DFT results

crystal; space group; theory; result
PbZn2O4; P4_122; r2SCAN+U; "unit cell volume 343.0 Å³; number of atoms in the cell 28"
SnSe2; Pa-3; revPBE+D3(BJ); "unit cell volume 292.9 Å³; number of formula units Z 4"
D019 Ti3Sn; P6_3/mmc; PBEsol; unit cell volume (Z = 2) 138.8 Å³
Cs2PtF4Cl2; I4/mmm; PET-MAD-S 1.6 (machine-learned potential); "unit cell volume 411.6 Å³; number of formula units Z 2"
La4Mg3Ir2; P2/m; r2SCAN; "unit cell volume 252.0 Å³; number of atoms in the cell 9; volume per atom 28.00 Å³"
Si4GeC3; P-43m; PBEsol; "unit cell volume (8 atoms) 100.8 Å³; volume per atom 12.60 Å³"
TiMo2TaS8; P-6m2; r2SCAN+rVV10; "unit cell volume 225.2 Å³; number of formula units Z 1; volume per atom 18.77 Å³"
WReS3Se; P3m1; r2SCAN+D3(BJ); "unit cell volume (Z = 1) 109.7 Å³; volume per atom 18.28 Å³"